TiPt2Al in P4/mmm, (110) surface, 4.0-Å-thick slab
functional: HSE06 hybrid DFT
work function: 4.47 eV

Pnma CaTiO3 (010) deposited on I4/mmm BaO2 (001)
functional: r2SCAN+rVV10 with HSE06 band edges
valence offset (film less substrate): -0.878 eV
conduction offset (film less substrate): -0.808 eV

B4NP2As in Pmm2
functional: r2SCAN meta-GGA
mean electron effective mass: 0.32 electron masses

Ag2CdSnSe2S2 in C2, P on S's site
functional: r2SCAN+rVV10, against HSE06's band edges
defect's deepest level, from the nearer band edge: 0.19 eV
defect's donor level, below the conduction-band bottom: 0.88 eV
defect's acceptor level, above the valence-band top: 0.83 eV
defect's classical barrier to capture: 0.61 eV
peak energy of the acceptor's emission: 0.65 eV

Sr2CdO2Cl2 in C2/m
functional: r2SCAN + SOC
valence spin splitting: 0.00 meV
valence spin splitting coefficient α: 0.00 eV Å
conduction spin splitting: 0.00 meV
conduction spin splitting coefficient α: 0.00 eV Å

Ti5Co2ZnC5 in P4/mmm
functional: r2SCAN meta-GGA
formation energy: -0.70 eV per atom

Ca7Mg3 in C2/m
functional: r2SCAN meta-GGA
mean Bader basin volume (Ca): 21.6 Å³
mean Bader basin volume (Mg): 65.9 Å³

C24H26Cl2CoN4O16 in P-1
functional: r2SCAN+rVV10
shear modulus: 5.8 GPa
Young's modulus: 15.6 GPa
Poisson ratio: 0.34
density: 1.81 g/cm³
hydrostatic bulk modulus: 14.7 GPa
universal anisotropy index: 5.4

CsFeCl3·2H2O in Pcca
functional: r2SCAN+U and HSE06
remark: has imaginary modes
electronic permittivity: 2.68
refractive index: 1.64
birefringence: 0.088
reflectance below the gap: 0.058
electronic polarisability: 15.9 Å³ per formula unit
highest polar longitudinal frequency: 3557 cm-1

Tl2PaU2Se6 in C2/m
functional: r2SCAN+rVV10
energy above hull: 45 meV/atom
cohesive energy: 4.91 eV/atom
density: 7.47 g/cm³
formation energy with spin-orbit coupling: -1.249 eV/atom

CdSnAsP in Cc
functional: r2SCAN + SOC
remark: The undoped crystal's own electrons and holes change the coefficient by 10 μV/K or more up to 10¹⁸ per cm³ at 600 K and up to 10¹⁹ at 900 K, and the second set's often at heavier doping and lower temperature too. Those values, of which some even have their sign reversed, hang on the gap, and on giving electrons and holes the same relaxation time. r2SCAN usually makes a gap too narrow. HSE06 gives these bands a gap of 0.74 eV
undoped Seebeck coefficient (best conducting, 300 K): -418 μV/K
undoped Seebeck coefficient (best conducting, 600 K): -233 μV/K
undoped Seebeck coefficient (best conducting, 900 K): -149 μV/K
undoped Seebeck coefficient (second, 300 K): -530 μV/K
undoped Seebeck coefficient (second, 600 K): -254 μV/K
undoped Seebeck coefficient (second, 900 K): -161 μV/K

BaZrNbSe5 in P1
functional: r2SCAN meta-GGA
formation energy: -1.56 eV per atom